Formula, Symmetry, Case, Theory, "Resistivity due to phonon scattering at room temperature, calculated with the r2SCAN functional and any correction for spin-orbit interaction [μΩ cm]", "Electron MFP at room temperature (r²SCAN, incl. SOC correction if any) [nm]"
LaZn13, Fm-3c, spin-orbit: if heavy, "phonons alone in r2SCAN, at 300 K", 18.93, 11.5